Simulation summary

We ran r2SCAN+SOC on In3AsS2 (space group Immm, orthorhombic) and found that its unit cell volume (Z = 2) is 269.5 Å³.

When zinc-blende HgSe (space group F-43m, cubic) is calculated with GGA-PBEsol, the volume of the unit cell is 232.2 Å³ and the number of formula units Z is 4.

When Mg2Pd6B (magnesium palladium boride) (space group Fm-3m, cubic) is calculated with mBEEF, the unit cell volume is 513.5 Å³ and the number of atoms in the cell is 36.

When NaGaSeTe (space group P-6m2, hexagonal) is calculated with PBE+D3(BJ), the unit cell volume (Z = 2) is 237.3 Å³.

We ran PET-OMAD-S (machine-learned potential) on ordered W0.5Mo0.5O3 (space group Imma, orthorhombic) and found that its unit-cell volume is 446.4 Å³ and its number of atoms in the cell is 32.

When GeO2 (space group I-42d, tetragonal) is calculated with HSE, the cell volume is 313.4 Å³, the number of formula units Z is 8 and the volume per atom is 13.06 Å³.

When Li4CuZnO4 (lithium copper zinc oxide) (space group Pmm2, orthorhombic) is calculated with r²SCAN, the conventional cell volume (20 atoms) is 188.8 Å³.

When Ti5Ga6 intermetallic (space group Cmmm, orthorhombic) is calculated with PET-MAD-S 1.6 (machine-learned potential), the unit cell volume is 349.0 Å³, the number of atoms in the cell is 22 and the volume per atom is 15.86 Å³.

When 1T-PtSe2 is calculated with TM (remark: doubtful: it relaxed to a cell whose proportions differ from the given one's by over 8%), the conventional cell volume (3 atoms) is 63.66 Å³ and the volume per atom is 21.22 Å³.

When La2IO6Cl (space group P21212, orthorhombic) is calculated with r²SCAN, the volume of the conventional unit cell is 660.0 Å³ and the number of formula units Z is 4.

We ran PET-MAD-S 1.6 (machine-learned potential) on BaSiF6 (space group R-3m, rhombohedral) and found that its unit cell volume (hexagonal axes, Z = 3) is 314.1 Å³.

When Sr4Y2(Se2)(P2Se6)Se4 (space group P-1) is calculated with r²SCAN, the unit cell volume (Z = 1) is 568.4 Å³.

When Li3YAs2 (lithium yttrium arsenide) (space group P-3m1, trigonal) is calculated with r²SCAN, the conventional cell volume (6 atoms) is 104.8 Å³ and the volume per atom is 17.46 Å³.

We ran Stillinger-Weber (force field) on CdZnSeTe (space group I-4m2, tetragonal) and found that its unit-cell volume is 896.8 Å³ and its number of formula units Z is 8.

We ran optB88-vdW on NiAgBr6 (nickel silver bromide) (space group C2/m, monoclinic) and found that its volume of the unit cell is 419.1 Å³, its number of formula units Z is 2 and its volume per atom is 26.19 Å³.

When SrYO2Cl (space group Cmcm, orthorhombic) is calculated with r2SCAN+rVV10, the unit cell volume is 401.6 Å³, the number of formula units Z is 4 and the volume per atom is 20.08 Å³.

We ran PET-MAD-S 1.6 (machine-learned potential) on CaZnAsH (space group R-3m, rhombohedral) and found that its cell volume (hexagonal axes) is 426.4 Å³, its number of formula units Z is 6 and its volume per atom is 17.77 Å³.

When RuGe (ruthenium germanide) (space group Pm-3m, cubic) is calculated with r²SCAN, the volume of the unit cell (Z = 1) is 27.23 Å³.

We ran GGA-PBEsol on Cu2MgSiS4 (space group Pmn21) and found that its cell volume V (Z = 2) is 293.1 Å³.

When HfRhAs (hafnium rhodium arsenide) (space group Pnma, orthorhombic) is calculated with PET-OMAD-S (machine-learned potential), the cell volume (12 atoms) is 191.0 Å³.

When Mo3Co3Cu intermetallic (space group R3m, rhombohedral) is calculated with SevenNet-0 (machine-learned potential), the unit cell volume (hexagonal axes) is 282.3 Å³, the number of formula units Z is 3 and the volume per atom is 13.44 Å³.

We ran HSE on Ir2CdAl intermetallic (space group P4/mmm, tetragonal) and found that its volume of the unit cell (4 atoms) is 59.55 Å³ and its volume per atom is 14.89 Å³.

When 6R-PbI2 (space group R-3m) is calculated with vdW-DF3-opt2, the conventional cell volume (hexagonal axes, Z = 3) is 379.4 Å³.

When fluorite-type CoSi2 (space group Fm-3m) is calculated with rVV10, the volume of the unit cell (Z = 4) is 156.5 Å³.